monolayer WSe2 contacted by HfN (100) | r2SCAN+rVV10 | unrelaxed interfacial cleavage energy 1.13 J/m2 | interfacial separation d_int 2.95 Å | WF of the contact 2.28 eV | E_vac(with sheet) − E_vac(without sheet) 1.76 eV